Simulation summary

* Pd4Au2Bi3 [No. 12]: DFT-r2SCAN real relative permittivity (n² − k²) at 633 nm -8.0, ε″(633 nm) 23
* CsLiHgSe2 [I-4m2]: r2SCAN+rVV10 first-neighbor distance r(Hg–Se) 2.68 Å, first-neighbor distance r(Li–Se) 2.68 Å, first-neighbor distance r(Cs–Se) 3.73 Å
* AlSb–InAsSb (Sb content 31.25%) heterointerface on AlSb(001): HSE06 + spin-orbit coupling CBM of the second layer relative to the first layer -1.378 eV, computed band gap E_g of the first layer 1.543 eV
* GaAl2NP2 [No. 156]: DFT-r2SCAN lowest optical phonon frequency at Γ (imaginary shown as negative) 87.03 1/cm
* Hf2TaFe [No. 123]: r2SCAN + spin-orbit coupling orbital moment of Fe for c-axis magnetisation 0.019 Bohr magnetons
* Ag2InAlTe4 [No. 82], Sn_In defect: r2SCAN+rVV10 with HSE06 band edges transition level ε(+/0) measured from the VBM 0.90 eV, transition level ε(+/0) measured down from the CBM 0.63 eV, transition level ε(0/-) measured from the VBM 1.27 eV, transition level ε(0/-) measured down from the CBM 0.25 eV
* Ba2AuP [Fm-3m]: RPA@r2SCAN formation energy -1.03 eV/atom
* Na3OsH7 [No. 136]: DFT-r2SCAN upper limit of the phonon spectrum 2188 1/cm, mean phonon frequency 762 1/cm, first-moment Debye temperature 1462 K, largest gap in the phonon spectrum 437 1/cm, zero-point energy 141.7 meV per atom, c_V(298 K) 0.546 J/(g K)
* copper(I) tetrathiophosphate (Cu3PS4) [No. 121]: DFT-r2SCAN (remark: signs depend on the cell's orientation) e14 coefficient -0.16 C m⁻², e36 coefficient -0.12 C m⁻²
* TaRh4Al5 [No. 123]: PET-OMAD-S (machine-learned potential) formation energy -0.92 eV/atom
* Sr2SnO4 [P42/ncm]: DFT-r2SCAN Raman shift Δν̃ of the most intense peak 573 1/cm, strongest Raman peak area as % of total spectral area 59, Raman efficiency (strongest line) 120 ×10⁻⁹ per cm per sr, total Raman scattering efficiency S 200 ×10⁻⁹ per cm per sr, average electronic contribution to the dielectric constant 3.63
* X2-scandium monosilicate: DFT-r2SCAN upper limit of the phonon spectrum 1051 1/cm, highest zone-centre LO frequency 1051 1/cm, mean phonon frequency 442 1/cm, first-moment Debye temperature 848 K, largest gap in the phonon spectrum 138 1/cm, zero-point energy 82.2 meV per atom
* Ba2EuTaO6 [No. 148]: DFT-r2SCAN 5d-projected electron count per Ta site in the occupied bands 2.4, centroid of the occupied Ta 5d PDOS (E_VBM = 0) -3.74 eV, 2p-projected electron count per O site in the occupied bands 5.0, centroid of the occupied O 2p PDOS (E_VBM = 0) -2.29 eV
* CsCdInTe3 [No. 15]: r2SCAN0 computed min. direct gap 2.99 eV; vs expt.: band gap 1.78 eV (monoclinic)
* Hf4AlC3 [No. 194]: DFT-r2SCAN ρλ product along the least favorable axis 79.5 ×10⁻¹⁶ Ω m²
* CsSeCN [Pnma], (100) surface, ending in Se over C (out of CsC), N, Cs (out of CsC) and Se, from the bulk band edges: DFT-HSE06 surface ionization energy 7.19 eV
* Rb4Ce3PuS8 [No. 166]: r2SCAN+rVV10 first-neighbor distance r(Pu–S) 2.84 Å, first-neighbor distance r(Ce–S) 2.87 Å, first-neighbor distance r(Rb–S) 3.34 Å
* SrAsF5 [No. 57]: r2SCAN shifted to the HSE06 gap refractive index extrapolated to infinite wavelength 1.57, high-frequency dielectric constant 2.48, RI at 589 nm 1.59, long-wavelength Δn 0.058, birefringence (λ = 589 nm) 0.061, reciprocal dispersive power 53
* SrSbO2Te [Cmcm]: DFT-r2SCAN effective mass of holes in the a direction 0.20 m_e, hole effective mass along the c axis 0.21 m_e, m_h* along b 6.8 m_e
* hexagonal RhTe(10-11)/InSe(0001) (P-6m2) junction: r2SCAN+rVV10 shortest distance across the interface 3.09 Å, interface dipole potential step ΔV 0.14 eV
* Hf3Zn [No. 123]: DFT-PBEsol lowest optical phonon frequency at Γ (imaginary shown as negative) 85.54 1/cm, ρ_ph(300 K) in the ab plane 30.74 micro-ohm cm, phonon-limited resistivity along the c axis at 300 K 80.67 micro-ohm cm, electron-phonon coupling strength λ 0.621, electronic MFP λ_e (T = 300 K) 2.900 nm
* Os2VSi [No. 225]: DFT-HSE06 computed band gap 0.00 eV
* niobium(IV) telluride (NbTe2) [No. 160]: rVV10 lowest optical phonon frequency at Γ (imaginary shown as negative) 92.49 1/cm
* delafossite CuRhO2, Cu_Rh defect, growth conditions giving the lowest defect formation energy: r2SCAN with HSE06 band edges E_form at the VBM (q = -1) 1.42 eV, E_form at the VBM (q = -2) 3.66 eV
* Mg2Zn2SnGeO8 [No. 12]: DFT-r2SCAN ρ_calc 5.445 g/cm³, average nearest-neighbor distance ⟨d_NN⟩ 1.948 Å, lattice parameter a 10.38 Å, lattice constant b 5.935 Å, unit-cell parameter c 6.058 Å, angle between the a and c axes of the conventional cell 125.4 deg
* P-3m1 Ho2O2Se(0001) on P63mc ZnO(0001)A: r2SCAN+rVV10 with HSE06 band edges (remark: 4f levels left out) VBM of the film relative to the substrate 1.47 eV, CBM of the film relative to the substrate 1.91 eV
* rubidium hexaiodostannate(IV) (Rb2SnI6) [No. 225]: HSE06 + spin-orbit coupling undoped electrical conductivity over relaxation time at 300 K 2.9e-05 ×10¹⁸ per Ω m s, undoped electrical conductivity over relaxation time at 600 K 0.019 ×10¹⁸ per Ω m s, undoped electrical conductivity over relaxation time at 900 K 0.22 ×10¹⁸ per Ω m s
* tetragonal ZnSnP2(101) on top of tetragonal ZnGeP2(101): r2SCAN+rVV10 with HSE06 band edges (remark: not checked against measurements) VBM of the film relative to the substrate 0.05 eV, CBM of the film relative to the substrate -0.10 eV
* elemental silicon-I, Co_i-In_Si pair: DFT-HSE06 (remark: at or just beyond a band edge in HSE06) transition level ε(+/0) measured from the VBM 0.00 eV, transition level ε(+/0) measured down from the CBM 1.15 eV
* Ga8PAs7 [No. 160]: PET-OMat-S (machine-learned potential) directionally averaged lattice thermal conductivity κ_L at 300 K 22.81 W/m·K, phonon thermal conductivity κ_ph in the plane normal to c at 300 K 24.98 W/m·K, c-axis lattice thermal conductivity at 300 K 18.47 W/m·K, κ_l,avg (300 K, no isotope scattering) 23.19 W/m·K
* Lu2TaNbO8 [No. 82]: DFT-r2SCAN orientationally averaged electronic relative permittivity ε_r,∞ 4.480, long-wavelength index of refraction (isotropic average) 2.117, n_e − n_o -0.068
* Fe2ZnAl [No. 139], Fe_Al⁰ defect, supercell size: 36 atoms: PBEsol+DMFT maximum long-time d-shell magnetic moment in the paramagnetic phase 2.065 Bohr magnetons, largest instantaneous d-shell moment m_inst 2.459 Bohr magnetons